## half-Heusler IrSbZr
hybrid DFT (HSE06) results
total magnetic moment per formula unit: 0.00 μB